Calculated properties

compound & space group & theory & result \\
\hline
monoclinic lanthanum cobalt carbide LaCoC$_2$ & Cc & r2SCAN meta-GGA & C rms displacement from equilibrium along a, ⟨u_a²⟩^(1/2), at 298 K 0.075 angstrom; √⟨u_b²⟩ of C at 298 K 0.075 angstrom; root mean square atomic displacement (C, ∥ c, 298 K) 0.067 angstrom \\
CuGa5Te8 & P-42m & r2SCAN+rVV10 & phonon free energy at 50 K 23 meV atom⁻¹; phonon free energy at 100 K 16 meV atom⁻¹; phonon free energy at 200 K -10 meV atom⁻¹; phonon free energy at 298 K -47 meV atom⁻¹; phonon free energy at 600 K -206 meV atom⁻¹; phonon free energy at 1000 K -476 meV atom⁻¹ \\